Simulation summary

Within r2SCAN+rVV10 with HSE06 band edges, a selenium-on-tungsten antisite (Se_W) in ordered W0.5Mo0.5Se2 (space group P-6m2) (remark: further charges may be stable) is found to have a zero phonon line (hole capture at charge -1) of 0.88 eV, a relaxation energy (hole capture at charge -1) of 0.03 eV, an emission peak if radiative (hole capture at charge -1) of 0.86 eV and an emission width at 300 K (hole capture at charge -1) of 0.09 eV.

Cs vacancy in Cs2Pd(N3)4 (space group P21/c) was studied in r2SCAN with HSE06 band edges (remark: further charges may be stable), where its zero phonon line (electron capture at charge 0) equals 1.90 eV, its relaxation energy (electron capture at charge 0) equals 0.56 eV, its mean phonon energy (electron capture at charge 0) equals 88 meV, its classical barrier to nonradiative capture (electron capture at charge 0) equals 0.79 eV, its emission peak if radiative (electron capture at charge 0) equals 1.34 eV and its emission width at 300 K (electron capture at charge 0) equals 0.54 eV.

Within r2SCAN with HSE06 band edges, a scandium interstitial (Sc_i) in YScO3 (yttrium scandate) (space group Ibca) is found to have a zero phonon line (hole capture at charge +2) of 4.01 eV, a relaxation energy (hole capture at charge +2) of 0.79 eV, a mean phonon energy (hole capture at charge +2) of 66 meV, a lower bound on the Huang Rhys factor (hole capture at charge +2) of 12.0, a classical barrier to nonradiative capture (hole capture at charge +2) of 3.30 eV and an emission peak if radiative (hole capture at charge +2) of 3.22 eV.

Within r2SCAN with HSE06 band edges, interstitial P in alpha-Si3N4 (space group P31c) (remark: further charges may be stable) is found to have a zero phonon line (hole capture at charge -1) of 3.51 eV, a relaxation energy (hole capture at charge -1) of 1.15 eV, a mean phonon energy (hole capture at charge -1) of 64 meV, a lower bound on the Huang Rhys factor (hole capture at charge -1) of 18.0, a classical barrier to nonradiative capture (hole capture at charge -1) of 1.20 eV and an emission peak if radiative (hole capture at charge -1) of 2.35 eV.

Within r2SCAN with HSE06 band edges, a potassium-on-barium substitution (K_Ba) in BaW2TeO9 (space group P21) is found to have a zero phonon line (electron capture at charge 0) of 3.64 eV, a relaxation energy (electron capture at charge 0) of 1.69 eV, a mean phonon energy (electron capture at charge 0) of 54 meV, a lower bound on the Huang Rhys factor (electron capture at charge 0) of 31.0, a classical barrier to nonradiative capture (electron capture at charge 0) of 0.57 eV and an emission peak if radiative (electron capture at charge 0) of 1.95 eV.

F on O's site in WO(P2O7) (space group C2/m) (site 4i at 0.01 0 0.76) was studied in r2SCAN+rVV10 with HSE06 band edges (remark: further charges may be stable; Its formation energy is below zero at every Fermi level, so either the crystal takes up this defect in bulk, or a competing phase that would limit it isn't listed), where its zero phonon line (hole capture at charge 0) equals 2.51 eV, its relaxation energy (hole capture at charge 0) equals 0.77 eV, its mean phonon energy (hole capture at charge 0) equals 120 meV, its lower bound on the Huang Rhys factor (hole capture at charge 0) equals 6.4, its classical barrier to nonradiative capture (hole capture at charge 0) equals 0.99 eV and its emission peak if radiative (hole capture at charge 0) equals 1.74 eV.

A beryllium-on-boron substitution (Be_B) in kotoite-type magnesium orthoborate was studied in r2SCAN with HSE06 band edges, where its zero phonon line (electron capture at charge 0) equals 5.66 eV, its relaxation energy (electron capture at charge 0) equals 1.51 eV, its mean phonon energy (electron capture at charge 0) equals 80 meV, its lower bound on the Huang Rhys factor (electron capture at charge 0) equals 18.9, its classical barrier to nonradiative capture (electron capture at charge 0) equals 2.84 eV and its emission peak if radiative (electron capture at charge 0) equals 4.15 eV.

Within r2SCAN with HSE06 band edges, Ce on Ag's site in Ag2Al2Se3S (space group C2) is found to have a zero phonon line (hole capture at charge +1) of 1.72 eV, a relaxation energy (hole capture at charge +1) of 0.20 eV, a mean phonon energy (hole capture at charge +1) of 35 meV, a lower bound on the Huang Rhys factor (hole capture at charge +1) of 5.8, a classical barrier to nonradiative capture (hole capture at charge +1) of 2.90 eV and an emission peak if radiative (hole capture at charge +1) of 1.52 eV.

A carbon-on-nitrogen substitution (C_N) in Li3BN2 (lithium nitridoborate) (space group P21/c) (atomic position 4e: 0.07, 0.56, 0.78) was studied in r2SCAN with HSE06 band edges, where its zero phonon line (electron capture at charge 0) equals 2.90 eV, its relaxation energy (electron capture at charge 0) equals 0.73 eV, its mean phonon energy (electron capture at charge 0) equals 92 meV, its lower bound on the Huang Rhys factor (electron capture at charge 0) equals 7.8 and its emission peak if radiative (electron capture at charge 0) equals 2.17 eV.

Within r2SCAN with HSE06 band edges, a missing boron atom (v_B) in CaB4O7 (calcium tetraborate) (space group Pmn21) (4b position, fractional coordinates 0.25, 0.82, 0.02) (remark: further charges may be stable) is found to have a zero phonon line (electron capture at charge -2) of 4.84 eV, a relaxation energy (electron capture at charge -2) of 1.45 eV, a mean phonon energy (electron capture at charge -2) of 98 meV, a lower bound on the Huang Rhys factor (electron capture at charge -2) of 14.8, a classical barrier to nonradiative capture (electron capture at charge -2) of 1.97 eV and an emission peak if radiative (electron capture at charge -2) of 3.39 eV.

A missing nitrogen atom (v_N) in orthorhombic zinc silicon nitride (4a site at (0.11, 0.15, 0.41)) was studied in DFT-HSE06 (remark: further charges may be stable), where its zero phonon line (hole capture at charge 0) equals 3.65 eV, its relaxation energy (hole capture at charge 0) equals 0.84 eV, its mean phonon energy (hole capture at charge 0) equals 62 meV, its lower bound on the Huang Rhys factor (hole capture at charge 0) equals 13.7, its classical barrier to nonradiative capture (hole capture at charge 0) equals 2.34 eV and its emission peak if radiative (hole capture at charge 0) equals 2.81 eV.

Within r2SCAN with HSE06 band edges, Ca on Zr's site in CaZrSi2O7 (space group C2) is found to have a zero phonon line (electron capture at charge -1) of 4.30 eV, a relaxation energy (electron capture at charge -1) of 1.35 eV, a mean phonon energy (electron capture at charge -1) of 77 meV, a lower bound on the Huang Rhys factor (electron capture at charge -1) of 17.6, a classical barrier to nonradiative capture (electron capture at charge -1) of 1.62 eV and an emission peak if radiative (electron capture at charge -1) of 2.96 eV.

An aluminum-on-tin substitution (Al_Sn) in Ba3SnTeS4 (space group Cmcm) was studied in r2SCAN+rVV10 with HSE06 band edges (remark: further charges may be stable), where its zero phonon line (electron capture at charge 0) equals 2.24 eV, its relaxation energy (electron capture at charge 0) equals 0.52 eV, its mean phonon energy (electron capture at charge 0) equals 16 meV, its lower bound on the Huang Rhys factor (electron capture at charge 0) equals 31.9, its classical barrier to nonradiative capture (electron capture at charge 0) equals 1.44 eV and its emission peak if radiative (electron capture at charge 0) equals 1.72 eV.

N on Se's site in Mg5Se4S (space group Immm) (site 4j at 0.5 0 0.3) was studied in r2SCAN with HSE06 band edges (remark: further charges may be stable), where its zero phonon line (electron capture at charge 0) equals 2.52 eV, its relaxation energy (electron capture at charge 0) equals 1.05 eV, its mean phonon energy (electron capture at charge 0) equals 29 meV, its lower bound on the Huang Rhys factor (electron capture at charge 0) equals 36.4, its classical barrier to nonradiative capture (electron capture at charge 0) equals 0.51 eV and its emission peak if radiative (electron capture at charge 0) equals 1.47 eV.

Within r2SCAN with HSE06 band edges, interstitial O in GaVO4 (space group C2/m) is found to have a zero phonon line (electron capture at charge +1) of 2.11 eV, a relaxation energy (electron capture at charge +1) of 1.24 eV, a mean phonon energy (electron capture at charge +1) of 77 meV, a lower bound on the Huang Rhys factor (electron capture at charge +1) of 16.0, a classical barrier to nonradiative capture (electron capture at charge +1) of 0.15 eV and an emission peak if radiative (electron capture at charge +1) of 0.87 eV.

A missing oxygen atom (v_O) in YOF (yttrium oxyfluoride) (space group P21/c) was studied in r2SCAN with HSE06 band edges (remark: further charges may be stable), where its zero phonon line (electron capture at charge +2) equals 3.33 eV, its relaxation energy (electron capture at charge +2) equals 1.37 eV, its mean phonon energy (electron capture at charge +2) equals 46 meV, its lower bound on the Huang Rhys factor (electron capture at charge +2) equals 29.6, its classical barrier to nonradiative capture (electron capture at charge +2) equals 0.70 eV and its emission peak if radiative (electron capture at charge +2) equals 1.96 eV.